First-principles data

r2SCAN run on NiRh₂ZrO₆ (#146) finished: net magnetization = 0.2 Bohr magnetons per atom
r2SCAN run on Ni₆IrPt (#123) finished: volume per atom = 12 Å3/atom
r²SCAN+rVV10 run on Tl₂InAt₃ (#71) finished: ΔE(VB1–VB2) = 0.82 eV
r²SCAN + spin-orbit coupling run on TlHg₃As₂Cl₃ (#57) finished: spin-orbit-induced spin splitting in the valence band = 0.00 meV, coefficient α of the SOC-induced valence-band spin splitting = 0.00 eV Å, conduction-band spin splitting = 0.00 meV, conduction-band spin-splitting coefficient α = 0.00 eV Å
PBEsol run on ZnV₂O₆ (zinc metavanadate) (#5) (remark: doubtful: a label or description may not fit the structure that was computed) finished: lattice parameter a = 9.893 Å, cell length b = 3.606 Å, c-axis length = 6.735 Å, density ρ = 3.654 g/cc, β (conventional cell) = 95.35 degrees
r2SCAN run on berlinite (aluminium orthophosphate) finished: ε(0) = 4; vs measured: static permittivity 4.62 (berlinite, single crystal, along c, unclamped)
PBEsol run on SrLaPd₂As₂ (112̄0) (#164), 4.3-Å-thick slab finished: surface formation energy = 1.2 J m-2
r²SCAN+rVV10 run on YSn₂Te₄ (#63) finished: 5p orbital population per Te atom (occupied states) = 4.4, DOS-weighted average of E − EF over occupied Te 5p states = -2.54 eV
r2SCAN run on Sn₃Si₃Bi (#143) finished: density ρ = 5.22 g/cc, decomposition energy ΔEd (compound minus competing phases) = 69 meV atom⁻¹, cohesive energy Ec = 3.66 eV/atom, density of states at the Fermi level = 0.07 per eV per atom
r²SCAN+rVV10 run on TiAs₂Te₆ (#12) finished: minimum titanium–tellurium bond distance d_min = 2.75 Å, minimum arsenic–tellurium bond distance d_min = 2.81 Å
HSE06 run on Sr2Mg0.75Ca0.25WO6 (I4/m), random alloy (remark: The cell didn't keep the structure that is given, since the atoms of one kind of site moved 0.30 Å together, so its values are those of a distorted form) finished: calculated energy gap including spin-orbit interaction = 4.51 eV, calculated direct band gap = 4.57 eV
PBEsol+DMFT at 600 K with a fixed double counting, paramagnetic run on VMoAlGe3 (C2), double counting: fixed, bands: pbesol, kelvin: 600 finished: paramagnetic DMFT band gap = 0.0 eV, DMFT mass renormalization = 1.34, DMFT electronic specific heat coefficient per formula unit = 13.1 mJ/(mol K²), largest long-time local moment (z component, paramagnetic DMFT) = 0.52 μ_B, largest instantaneous local magnetic moment along one axis from DMFT = 1.97 μ_B
r2SCAN run on LuSc(BO3)2 (R-3) finished: principal component of the electric field gradient at the lutetium site = -10.9 ×10²¹ V/m², η of the EFG at Lu = 0.00, unsigned quadrupole coupling constant (QCC) of Lu = 919 MHz, maximum lutetium nuclear quadrupole resonance (NQR) frequency = 197 MHz, principal component of the electric field gradient at the scandium site = -1.71 ×10²¹ V/m², η of the EFG at Sc = 0.00
SOGGA run on spinel GeCu2O4 (I41/amd), Ru substituting for Cu, 1 in 8 (remark: doubtful: it includes the strain energy of another functional's geometry) finished: energy of substitution = 1.3 eV
r²SCAN + spin-orbit coupling run on ordered GeSe₀.₅S₀.₅ (#160) (remark: The undoped crystal's own electrons and holes change the coefficient by 10 μV/K or more up to 10¹⁹ per cm³ at 600 K and up to 10²⁰ at 900 K, and the second set's often at heavier doping and lower temperature too. Those values, of which some even have their sign reversed, hang on the gap, and on giving electrons and holes the same relaxation time. r2SCAN usually makes a gap too narrow. HSE06 gives these bands a gap of 0.64 eV) finished: ratio of electrical conductivity to relaxation time at room temperature without doping = 0.0024 ×10¹⁸ per Ω m s, ratio of electrical conductivity to relaxation time at 600 K without doping = 0.24 ×10¹⁸ per Ω m s, ratio of electrical conductivity to relaxation time at 900 K without doping = 1.4 ×10¹⁸ per Ω m s
r2SCAN run on ZnFeIrO₆ (101̄2) (#163), O-terminated, with 2 O, O and FeIr beneath finished: outward shift δz of outer O atoms with respect to mid-slab = 0.13 Å
r2SCAN run on Sc₅Ru₄Hg (#123) finished: Re(ε) at 633 nm = 4.6, dielectric loss factor ε″ at 633 nm wavelength = 12
PBEsol+DMFT run on Ru5CoNi2 (I4/mmm), at 4 GPa finished: maximum dynamically screened moment of a d shell in the paramagnetic state = 0.938 μ_B, maximum instantaneous local moment of a d shell = 1.683 μ_B, mass enhancement m*/m = 1.803
HSE06 run on Rb2TbScTe4 (P2/m), Zr on Tb's site (remark: 4f levels left out) finished: donor level (+/0) above Ev = 1.20 eV, donor level (+/0) below Ec = 0.51 eV
r2SCAN run on CrNiAs2 (Pnnm) finished: Bader volume averaged over Cr sites = 10.6 Å^3, Bader volume averaged over Ni sites = 11.6 Å^3, Bader volume averaged over As sites = 19.9 Å^3
r²SCAN with HSE06 band edges run on LaBiO₄ (#15), chlorine-for-oxygen substitution (ClO), 8f site at (0.16, 0.29, 0.66), in equilibrium with the host's decomposition products (remark: further charges may be stable) finished: formation energy (charge +1, Fermi level at VBM) = 0.47 eV, formation energy (charge -1, Fermi level at VBM) = 4.89 eV
r2SCAN run on TiCu₂P (#141) finished: interband part of Im ε(ω) at a photon energy of 0.5 eV = 68, interband part of Im ε(ω) at a photon energy of 0.75 eV = 54, interband part of Im ε(ω) at a photon energy of 1 eV = 28, interband part of Im ε(ω) at a photon energy of 1.25 eV = 20, interband part of Im ε(ω) at a photon energy of 1.5 eV = 20, interband part of Im ε(ω) at a photon energy of 2 eV = 22
the study of a defect in HSE06 (on r²SCAN's structures) run on HoWO₄Cl (#12), hafnium-for-holmium substitution (HfHo) (remark: 4f levels left out) finished: donor ionisation energy EC − ED calculated with HSE06 = 1.04 eV, HSE06-calculated depth ΔE of the deepest defect level from the closer of Ec and Ev = 1.04 eV
r2SCAN run on PdIrTe₃ (#36) finished: density of states at the Fermi level = 0.65 per eV per atom